Calculated properties

We ran HSE06 hybrid DFT on cubic Cr2Ir (Fd-3m, #227) (+0.5% isotropic strain within the (001) plane) and found that its calculated Eg is 0.0 eV.
We ran r2SCAN meta-GGA on monoclinic thallous perrhenate (P2_1/c, #14) and found that its minimum rhenium–oxygen bond distance d_min is 1.73 Å and its minimum thallium–oxygen bond distance d_min is 2.83 Å.
When Tl6CoCl8 (R-3m) is calculated with r2SCAN+U+rVV10, the magnetization M is 0.2 μ_B/atom.
When orthorhombic AuInSr (Pnma, #62) is calculated with r2SCAN meta-GGA, the vibrational free energy at 50 K is 15 meV/atom, the vibrational free energy at 100 K is 7 meV/atom, the vibrational free energy at 200 K is -25 meV/atom, the vibrational free energy at 298 K is -70 meV/atom, the vibrational free energy at 600 K is -249 meV/atom and the vibrational free energy at 1000 K is -548 meV/atom.
When orthorhombic GeLi2O4Pb (Pmn2_1, #31) is calculated with r2SCAN shifted to the HSE06 gap+SOC, the direct absorption edge (α = 1 μm⁻¹) is 4.09 eV, the calculated absorption threshold measured from the band-gap energy is 0.03 eV, the direct absorption edge (α = 10 μm⁻¹) is 4.22 eV, the optical absorption coefficient for vertical transitions at a wavelength of 589 nm is 0.00 per μm and the ideal solar conversion efficiency of a 0.5 micron thick PV cell without phonon-assisted absorption is 0.0 %.
When monoclinic AcK4O12Pu3 (C2/m, #12) is calculated with r2SCAN+U, the atomic volume is 16 Å³/atom.
When mobile electrons in tetragonal magnesium gallium selenide (I-4, #82) is calculated with HSE06+SOC, the thermoelectric power (TEP) at room temperature with doping of 1e+18 per cubic centimetre is -291 μV K⁻¹, the thermoelectric power (TEP) at room temperature with doping of 1e+19 per cubic centimetre is -119 μV K⁻¹ and the thermoelectric power (TEP) at room temperature with doping of 1e+20 per cubic centimetre is -32 μV K⁻¹.
When NaP2 (C2/m) is calculated with r2SCAN meta-GGA, the cv at 298 K is 0.776 J g⁻¹ K⁻¹.
When monoclinic FeKSSe (P2, #3) is calculated with r2SCAN meta-GGA, the a is 5.539 Å, the b is 11.58 Å and the c is 7.174 Å.
We ran SevenNet-l3i5 (machine-learned potential) on tetragonal GaGeV4 (P4/mmm, #123) (+2% (001) biaxial strain, out-of-plane dimension fixed) (remark: without LO-TO splitting) and found that its ω_max(Γ) is 295 cm⁻¹.
We ran r2SCAN meta-GGA on Bi2O3 (Pm) and found that its number of 6s electrons per bismuth atom in filled states is 1.7, its occupied Bi 6s band centre relative to the VBM is -8.68 eV, its number of 6p electrons per bismuth atom in filled states is 1.4, its occupied Bi 6p band centre relative to the VBM is -3.70 eV, its number of 2p electrons per oxygen atom in filled states is 5.0 and its occupied O 2p band centre relative to the VBM is -2.68 eV.
When tetragonal Rh6ScW (P4/mmm, #123) is calculated with r2SCAN meta-GGA, the number of 3d electrons per scandium atom in filled states is 1.8, the scandium 3d band centre (filled states only, Fermi level at zero) is -2.52 eV, the number of 5d electrons per tungsten atom in filled states is 4.7, the tungsten 5d band centre (filled states only, Fermi level at zero) is -3.40 eV, the number of 4d electrons per rhodium atom in filled states is 8.2 and the rhodium 4d band centre (filled states only, Fermi level at zero) is -2.87 eV.